Calculated properties

- Cs₂CdSn₃Se₈ [P2₁2₁2₁, No. 19]: r2SCAN+rVV10 computed minimum direct band gap 1.53 eV [experiment: band gap = 2.16 eV (orthorhombic)]
- CuAu(101) on La2O3(0001) (A-type sesquioxide structure): r2SCAN+rVV10 interlayer distance at the interface 2.34 Å